DFT results

Crystal & Space group & Theory & Result \\
\hline
BaCoF4 & Cmc21 & revPBE+D3 & conventional cell volume 373.4 Å³; number of atoms in the cell 24 \\
RhAl$_{5}$ & No. 123 & DFT-LDA & conventional cell volume (Z = 1) 90.35 Å³ \\
ThPtSi & No. 109 & r2SCAN meta-GGA & conventional cell volume (Z = 4) 256.2 Å³ \\
Sr$_{3}$NiScO$_{6}$ & No. 167 & r2SCAN meta-GGA & conventional cell volume (hexagonal axes) 871.9 Å³; number of formula units Z 6 \\
PtAl$_{3}$ & No. 187 & DFT (PBEsol) & conventional cell volume 62.51 Å³; number of formula units Z 1 \\
In$_{3}$GaN$_{4}$ & No. 166 & GFN1-xTB (tight binding) & conventional cell volume (hexagonal axes) 322.0 Å³; number of formula units Z 3 \\
GeSi$_{5}$N$_{8}$ & No. 216 & DFT (PBEsol) & conventional cell volume 478.4 Å³; number of atoms in the cell 56; volume per atom 8.543 Å³ \\
LaYLuF$_{3}$Br$_{6}$ & No. 8 & PET-MAD-S 1.6+D3(BJ) (machine-learned potential) & conventional cell volume 688.6 Å³; number of atoms in the cell 24 \\
α-phosphorus sesquisulfide & - & rev-vdW-DF2 & conventional cell volume 1349 Å³; number of atoms in the cell 56; volume per atom 24.09 Å³ \\
CrCoGa$_{2}$ & No. 14 & r2SCAN meta-GGA & conventional cell volume (16 atoms) 222.1 Å³ \\
CsAgCl$_{2}$ & No. 127 & r2SCAN meta-GGA & conventional cell volume (Z = 2) 270.6 Å³; volume per atom 33.83 Å³ \\
MgNb$_{2}$MoB$_{4}$ & No. 156 & r2SCAN meta-GGA & conventional cell volume (8 atoms) 93.36 Å³ \\
Ag$_{2}$GaAlO$_{4}$ & No. 187 & MACE-MPA-0+D3(BJ) (machine-learned potential) & conventional cell volume (16 atoms) 187.4 Å³ \\
W$_{2}$IrNi & No. 25 & r2SCAN meta-GGA & conventional cell volume (4 atoms) 56.36 Å³ \\
NpF$_{3}$ (neptunium trifluoride) & No. 194 & r2SCAN meta-GGA & conventional cell volume 107.0 Å³; number of formula units Z 2 \\
In$_{2}$Ga$_{2}$AsP$_{3}$ & No. 6 & DFT (PBEsol) & conventional cell volume 186.0 Å³; number of formula units Z 1 \\
Be$_{13}$Al & No. 226 & r2SCAN+rVV10 & conventional cell volume (Z = 8) 1001 Å³; volume per atom 8.940 Å³ \\
Y$_{3}$Pd$_{3}$Ga$_{2}$ & No. 63 & r2SCAN meta-GGA & conventional cell volume 657.9 Å³; number of formula units Z 4 \\
KGdBeF$_{6}$ & No. 11 & r2SCAN meta-GGA & conventional cell volume (Z = 2) 242.8 Å³ \\
FeNi & No. 221 & DFT (PBEsol) & conventional cell volume 22.20 Å³; number of atoms in the cell 2 \\
Ge$_{2}$Te$_{3}$ & No. 162 & r2SCAN+rVV10 & conventional cell volume 296.3 Å³; number of formula units Z 2 \\
Zr$_{6}$CCl$_{12}$ & No. 148 & r2SCAN meta-GGA & conventional cell volume (hexagonal axes, Z = 3) 1330 Å³; volume per atom 23.33 Å³ \\
LaPtIn$_{4}$ & No. 51 & r2SCAN meta-GGA & conventional cell volume 290.0 Å³; number of atoms in the cell 12 \\
TaTiWMo & No. 216 & DFT-LDA & conventional cell volume (16 atoms) 248.3 Å³ \\